First-principles data

## Sc2S3 (R-3c)
r2SCAN results
cell volume V (hexagonal axes): 635.4 Å³
number of formula units Z: 6

## Al2 Ca2 Se5 (P-3m1, no. 164)
r2SCAN+D3(BJ) results
cell volume V: 230.6 Å³
number of atoms in the cell: 9

## Bi2 Cd1 S4 (R-3m, no. 166)
rev-vdW-DF2 results
cell volume V (hexagonal axes, 21 atoms): 512.5 Å³

## Ag1 Li1 Na1 Ta1 Te4 (P222, no. 16)
PBEsol results
cell volume V: 309.2 Å³
number of formula units Z: 1
volume per atom: 38.65 Å³